PBE run on delafossite LaCuO2 (R-3m) finished: volume of the conventional unit cell (hexagonal axes) = 220.4 Å³, number of atoms in the cell = 12, volume per atom = 18.37 Å³
PET-OMat-S+D3(BJ) (machine-learned potential) run on Bi2OTe2 (P4/nmm, #129) finished: unit cell volume = 277.7 Å³, number of atoms in the cell = 10
PET-MAD-S 1.6 (machine-learned potential) run on Ti2NbTa2C5 (R3m) finished: unit cell volume (hexagonal axes) = 323.6 Å³, number of atoms in the cell = 30, volume per atom = 10.79 Å³
r2SCAN run on W2C (P-31m) finished: conventional cell volume (Z = 3) = 112.7 Å³
PET-OMAD-S (machine-learned potential) run on Mg3ZnHg2S4Se2 (P1, #1) finished: cell volume (Z = 1) = 285.9 Å³, volume per atom = 23.82 Å³
SevenNet-l3i5 (machine-learned potential) run on CuPO2 (P4mm, #99) finished: cell volume V (4 atoms) = 40.24 Å³
r2SCAN run on Nb2Co3Al (P6_3/mmc, #194) finished: cell volume V = 156.2 Å³, number of atoms in the cell = 12
MACE-MPA-0 (machine-learned potential) run on cubic MnZrF6 finished: conventional cell volume (Z = 4) = 585.0 Å³, volume per atom = 18.28 Å³